Simulation summary

1. Co₅HfZr₄ (P4/mmm, No. 123): r²SCAN + spin-orbit coupling E_MAE -0.015 meV per magnetic atom, spin magnetization μ₀M 0.36 T